Simulation summary

Compound, Space group, Theory, Shear modulus [GPa], Young's modulus [GPa], Poisson ratio, Density [g/cm³], Hydrostatic bulk modulus [GPa], Universal anisotropy index
monoclinic La4AgAu3, Pm, DFT (r2SCAN), 17.3, 47.7, 0.38, 9.35, 66.0, 0.50
cubic SrPt4Bi12, Im-3, r2SCAN+rVV10, 18.2, 50.7, 0.39, 11.4, 75.8, 1.0